Cu₂HgAl₂S₅ (Cm); DFT-PBEsol; unit cell volume: 389.5 Å³; number of atoms in the cell: 20
HfZrO4 (P21/m); PET-MAD-S 1.6 (machine-learned potential); unit-cell volume: 250.9 Å³; number of atoms in the cell: 12
TaNb₂O₃ (P6̄2m); DFT-r2SCAN; volume of the unit cell: 70.56 Å³; number of formula units Z: 1; volume per atom: 11.76 Å³
ScCu₂InO₄ (P3̄m1); MACE-MPA-0 (machine-learned potential); unit-cell volume: 109.9 Å³; number of formula units Z: 1